Simulation summary

Q: What does PBEsol give for the (10-10) facet of ordered Pb2CdSe2.5Te0.5 [P-3m1] (7.4 Å thick)?
A: The conduction band minimum below the vacuum level is 4.09 eV.

Experiment gives SnO2 (P42/mnm) a surface electron affinity of 4.8 eV.
Q: What does r2SCAN give for the (001) facet of SnO2 [Pnma] (11.3 Å thick)?
A: The conduction band minimum below the vacuum level is 6.43 eV.

Task: estimate the HSE06 result for the (001) facet of Sm2BaS4 [Pnma] (outermost layer S, subsurface S and Ba, from the bulk band edges) (remark: 4f levels left out).
Answer: conduction band minimum below the vacuum level 3.81 eV

Task: estimate the HSE06 result for the (110) facet of As2SeS2 [P21/c] (outermost layer As, subsurface Se, from the bulk band edges).
Answer: conduction band minimum below the vacuum level 3.99 eV

Task: estimate the r²SCAN+U result for the (10-11) facet of CrGaCu2O4 [P-3m1] (outermost layer half a layer of O, subsurface half a layer of CuO, half a layer of Cr, half a layer of CuO, half a layer of O and Ga, from the bulk band edges).
Answer: conduction band minimum below the vacuum level 3.98 eV

Task: estimate the HSE06 result for the (110) surface of KBiP2S7 [P21/c] (ending in S over S, from the bulk band edges).
Answer: conduction band minimum below the vacuum level 3.38 eV

Task: estimate the HSE06 result for the (11-20) facet of NiCsI3 [P63/mmc] (outermost layer I, subsurface CsNiI, from the bulk band edges).
Answer: conduction band minimum below the vacuum level 3.67 eV

Q: What does LDA give for a sheet of ThOI2 [R3m] (4 layers) (remark: doubtful)?
A: The conduction band minimum below the vacuum level is 4.53 eV.

Q: What does HSE06 give for the (101) facet of PdNiBaO4 [Imma] (outermost layer half a layer of Ni, subsurface Ba, from the bulk band edges)?
A: The conduction band minimum below the vacuum level is 0.70 eV.

Task: estimate the r2SCAN result for the (110) facet of ordered MgS0.5Se0.5 [I-42d] (12.3 Å thick).
Answer: conduction band minimum below the vacuum level 2.92 eV

Task: estimate the HSE06 result for the (40-1) facet of ZrCu2Te2Se [C2/m] (outermost layer Te, subsurface Cu and Te, from the bulk band edges).
Answer: conduction band minimum below the vacuum level 4.19 eV

Q: What does r²SCAN+rVV10 give for the (10-11) facet of VAg3Se3S [R3m] (outermost layer half a layer of Ag, subsurface 2 Se, from the bulk band edges)?
A: The conduction band minimum below the vacuum level is 3.71 eV.